DFT results

Measurements on RaF2 (Fm-3m) find a density of 6.75 g/cm³ (C1).
Q: What does HSE06 hybrid DFT give for RaF2 (Fm-3m, cubic)?
A: The calculated direct gap E_g^dir is 8.06 eV, the calculated band gap including spin-orbit coupling is 7.59 eV, the mass density is 6.69 g/cc and the E_compound − E_competing phases is -885 meV/atom.

Task: estimate the HISS result for Pb3HgSn2Te6 (Amm2, orthorhombic).
Answer: calculated band gap E_g 0.0 eV

Q: What does r²SCAN+rVV10 give for Ba6S5F (C2/m, monoclinic)?
A: The interband ε_2 at 0.5 eV is 1.1, the interband ε_2 at 0.75 eV is 0.35, the interband ε_2 at 1 eV is 0.19, the interband ε_2 at 1.25 eV is 0.14, the interband ε_2 at 1.5 eV is 0.13 and the interband ε_2 at 2 eV is 0.09.

Q: What does r2SCAN meta-GGA give for the (130) surface of LaY2O4 (Cmcm, orthorhombic)?
A: The work function is 2.6 eV.

Task: estimate the r²SCAN+rVV10 result for Ag(O2)F (P21, monoclinic).
Answer: formation energy per atom -0.5 eV per atom

Q: What does r²SCAN+rVV10 give for P63/mmc ScAl3C3(10-12) on R-3m Al4C3(0001), fit 2?
A: The work of interfacial separation is 1.71 J/m², the closest atomic contact across the interface is 1.66 Å and the interface dipole (ID) is 0.732 eV.

Task: estimate the a dielectric-dependent hybrid with spin–orbit coupling result for the β-(AlxGa1−x)2O3 (x = 0.125)/β-AlGaO3 heterojunction on β-Al0.25Ga1.75O3(001).
Answer: conduction band lineup (second layer measured from the first layer) 0.732 eV, calculated band gap of the first layer 5.297 eV and calculated band gap of the second layer 6.114 eV

Q: What does r2SCAN meta-GGA give for Y2Pt4Zn3Al (P-4m2, tetragonal)?
A: The ε_1 at 633 nm is -9.5 and the absorptive part ε_2 of the complex permittivity for 633 nm light is 14.

Q: What does r²SCAN with HSE06 band edges give for Sr on Ba's site in BaSr3F8 (Pm-3m) (remark: Its formation energy is below zero at every Fermi level, so either the crystal takes up this defect in bulk, or a competing phase that would limit it isn't listed)?
A: The number of unpaired electrons (q = +1) is 1 and the number of unpaired electrons (q = 0) is 0.00.

Q: What does HSE06 hybrid DFT give for the (01-11) surface of langasite-type La3Zn3Ge2SbO14 (top layer O, then Zn, from the bulk band edges)?
A: The surface EA is 3.1 eV.

Q: What does r2SCAN meta-GGA give for InAlN2 (Pna21)?
A: The conduction-band effective mass along c is 0.21 m_e, the m_e* along b is 0.22 m_e and the effective mass of electrons along the crystallographic a axis is 0.24 m_e.

Task: estimate the r2SCAN meta-GGA result for Sc5HfAg4 (P4/mmm).
Answer: unscreened intraband plasma energy 3.71 eV, smallest eigenvalue of the unscreened plasma frequency tensor 2.21 eV, energy of the lowest-lying plasmon 11.72 eV, localized surface plasmon resonance quality factor −ε_1/ε_2 at 633 nm 0.32, solar absorptance at zero transmittance 41 % and luminous transmittance of a 10 nm thick film 44 %

Task: estimate the HSE06 hybrid DFT result for SrIrTeO6 (P-31c, trigonal).
Answer: largest sphere-integrated Ir moment magnitude 0.49 Bohr magnetons and largest sphere-integrated O moment magnitude 0.11 Bohr magnetons

Q: What does PET-OMat-S+D3(BJ) (machine-learned potential) give for SnGe2Si3N8 (R-3m)?
A: The incompressibility is 236 GPa.

Task: estimate the HSE06 hybrid DFT result for Cs3Bi2PuS6 (C2/m, monoclinic).
Answer: calculated direct gap E_g^dir 2.49 eV

Q: What does r2SCAN meta-GGA give for Sc2Pd3Pt3 (Pmmm)?
A: The second-order elastic constant C44 is 101 GPa, the second-order elastic constant C55 is 99.0 GPa and the second-order elastic constant C66 is 106 GPa.

Task: estimate the r2SCAN meta-GGA result for RbMg2Zn2P3 (R-3m, rhombohedral).
Answer: in-plane (ab) hole effective mass 0.71 m_e and hole effective mass along the c axis 3.3 m_e

Task: estimate the r2SCAN meta-GGA result for In4Sn3O12 (P-1, triclinic).
Answer: second-order elastic constant C24 8.7 GPa, second-order elastic constant C25 -14.5 GPa, second-order elastic constant C26 7.0 GPa, second-order elastic constant C34 -0.6 GPa, second-order elastic constant C35 22.7 GPa and second-order elastic constant C36 -20.0 GPa

Task: estimate the r2SCAN meta-GGA result for Y2CoGa8 (P4/mmm, tetragonal).
Answer: G 51.8 GPa, Young's modulus (Y) 129 GPa, Poisson's ratio 0.25, mass density 6.77 g/cc, bulk modulus under hydrostatic loading 85.9 GPa and elastic anisotropy index Aᵁ 0.07

Q: What does r2SCAN meta-GGA give for Ca5CuAg2 (Pbam)?
A: The lightness in the CIE L*a*b* color space is 89, the a* (CIELAB colour) is -2, the b* is 8 and the C* is 8.

Task: estimate the DFT-LDA result for Ir4GeSi (P4/mmm).
Answer: formation energy per atom -0.1 eV per atom

Task: estimate the r²SCAN+rVV10 result for K2SrZrSe4 (P2/m).
Answer: E above hull 27 meV/atom, cohesive energy 4.34 eV per atom and mass density 4.11 g/cc

Task: estimate the r2SCAN meta-GGA result for Y2CuSb (Amm2).
Answer: DOS at the Fermi level (SOC included) 0.47 per eV per atom

Q: What does HSE06 hybrid DFT give for PuH2CP2O6 (C2/m, monoclinic)?
A: The calculated band gap E_g is 3.1 eV.